First-principles data

| formula | symmetry | case | functional | remark | result |
|---|---|---|---|---|---|
| In$_{7}$GaSn$_{4}$ | C2/m, #12 | - | r²SCAN | - | imaginary part of the interband dielectric function at 3 eV 7.4; imaginary part of the interband dielectric function at 5 eV 2.2 |
| KLiRhF$_{6}$ | P312, #149 | Vac$_\text{F}^{0}$, 27-atom supercell | GGA-PBEsol | - | calculated energy gap between occupied and unoccupied states 0.000 eV |
| RhRuNbO$_{6}$ | P$\bar{3}$1c, #163 | - | r²SCAN | - | B$_{0}$ 249 GPa |
| BaB$_{2}$Se$_{4}$ | Cccm, #66 | K$_\text{Ba}$ | r²SCAN+rVV10 with HSE06 band edges | further charges may be stable | transition level ε(0/1−) measured from the VBM 0.27 eV; transition level ε(0/1−) measured down from the CBM 2.27 eV |
| Sc5Ga5Al2 | C2/m | - | r²SCAN | - | real permittivity ε′ at 633 nm 1.1; ε″(633 nm) 20 |
| Fe$_{3}$CoP$_{2}$ | Pmc2$_{1}$, #26 | - | r²SCAN | - | net magnetization 0.85 Bohr magnetons per atom |
| Al$_{2}$(AsO$_{4}$)(OH)$_{3}$ | C2/m, #12 | - | r²SCAN | - | electron density-of-states effective mass 0.52 m0; N$_{C}$ (300 K) 9.5e+18 per cm³; energy of the next conduction band above the lowest one 1.31 eV; hole effective mass m$_{p}$* 3.5 m0; density of states effective mass of holes 5.5 m0; valence band effective density of states N$_{v}$ at 300 K 3.3e+20 per cm³ |
| C$_{9}$H$_{4}$Br$_{3}$N | P2$_{1}$/c, #14 | - | r²SCAN+rVV10 | - | hole effective mass at 2° from the a axis 5.7 m0; m* of holes at 2° from the normal to (001) 18 m0; hole effective mass along the b axis 20 m0 |
| RuRhCo$_{6}$ | Pmm2, #25 | ε$_{biax}$ = -2% in the (001) plane | PET-OMat-S (machine-learned potential) | - | cell volume per atom 11.5 A^3/atom |
| SrCaLa$_{4}$In$_{2}$N$_{2}$ | I4/mmm, #139 | +3.6% axial strain along [110] at fixed cross-section | CHGNet 0.3.0 (machine-learned potential) | - | frequency of the lowest Γ-point optical mode (negative values denote imaginary frequencies) -328.0 cm⁻¹ |
| Ce$_{3}$Ru$_{4}$Al$_{12}$ | P6$_{3}$/mmc, #194 | - | r²SCAN | - | real permittivity ε′ at 633 nm 4.6; ε″(633 nm) 20 |
| Y$_{3}$Mg$_{3}$Ir$_{2}$Ag | P$\bar{6}$2m, #189 | Ir-193 Moessbauer spectrometry | r²SCAN | - | δ(Ir) relative to metallic Ir 2.02 mm/s |